First-principles data

ZrVRu2 (Fm-3m); TM; cell volume (Z = 4): 244.2 Å³
AuAlTe2 (I-42d); B3LYP; cell volume: 506.1 Å³; number of atoms in the cell: 16
YBi12O20 (I23); r2SCAN; cell volume: 1065 Å³; number of formula units Z: 2; volume per atom: 16.14 Å³
Ba3(PO4)2 (R-3m); r2SCAN; cell volume (hexagonal axes): 574.5 Å³; number of formula units Z: 3; volume per atom: 14.73 Å³